Computed values

NbPd₅Ti₆ (space group #71)
functional: DFT (r2SCAN)
density: 7.98 g/cm³

TlMnSnBr5 (space group C2/c)
functional: hybrid DFT (HSE06)
calculated least direct gap: 3.44 eV
calculated band gap with spin-orbit coupling: 3.14 eV

Al₃SiSr₂ (space group #25)
functional: DFT (r2SCAN)
wavelength (dip in reflectance): 490 nm
reflectance (dip in reflectance): 39 %

Ag₈As₃S₁₆Sb₅ (space group #1)
functional: DFT (r2SCAN)
energy above hull: 11 meV/atom
cohesive energy: 3.08 eV/atom
density: 5.21 g/cm³
formation energy with spin-orbit coupling: -0.215 eV/atom

GaS₇Sn₃ (space group #148)
functional: r2SCAN+rVV10
step in the vacuum level across a free layer: 0.00 eV

neptunium diboride (NpB₂) (space group #191)
functional: DFT (r2SCAN)
sizes of spin moments (with spin-orbit coupling, Np): 2.37 μB
net spin moment (with spin-orbit coupling): 2.62 μB per formula unit

Zn3CuO4 (space group Pm-3m)
functional: vdW-DF-C09
formation energy: -1.49 eV/atom

PbF₂(110) [Fm3̄m]/KLuS₂(101̄4) [R3̄m] heterojunction
functional: r2SCAN+rVV10 with HSE06 band edges
valence offset (film less substrate): -2.41 eV
conduction offset (film less substrate): -0.262 eV

BaZnInSn2 (space group I-4m2)
functional: DFT (r2SCAN)
volume: 29.1 Å³/atom

m-zirconium dioxide, Mg_Zr–Sc_Zr center
functional: DFT (r2SCAN)
remark: the host may rearrange around Mg_Zr–Sc_Zr(0)
transition level above valence band (0/-1): 0.56 eV

pyrochlore lutetium stannate, Cl_O, under growth conditions most conducive to the defect, on the 8a site at (0.12, 0.12, 0.12)
functional: r2SCAN with HSE06 band edges
remark: further charges may be stable
formation energy with Fermi level in mid gap: 2.36 eV

Al₅Si (space group #65)
functional: DFT (r2SCAN)
electron phonon coupling lambda: 0.63
three lowest branches share of lambda: 26 %
superconducting temperature: 4.3 K
superconducting temperature anisotropic: 4.7 K
superconducting temperature by McMillan's formula: 4.8 K
superconducting temperature by Allen and Dynes formula: 4.9 K